Calculated properties

Ca₅AuIn₄ (P4/mmm, tetragonal)
functional: r²SCAN
product of resistivity and electron mean free path along the least favourable axis: 18.2 ×10⁻¹⁶ Ω m²

CaPdF₄ (I4̄m2, tetragonal)
functional: r2SCAN shifted to the HSE06 gap
direct absorption onset at α = 1 μm⁻¹: 4.14 eV
calculated onset energy in excess of the band gap Eg: 0.12 eV
direct absorption onset at α = 10 μm⁻¹: 4.36 eV
α_direct at λ = 589 nm: 0.00 per μm
ideal solar cell efficiency η (thickness L = 0.5 μm, direct absorption): 0.0 %